DFT results

Within r²SCAN+rVV10, monoclinic HfSn<sub>2</sub>S<sub>5</sub>Se (#8) is found to have a unit-cell volume of 423.0 Å³ and a number of atoms in the cell of 18.
rhombohedral ZrNbCN (#160) was studied in SevenNet-l3i5 (machine-learned potential), where its volume of the unit cell (hexagonal axes, Z = 3) equals 143.4 Å³.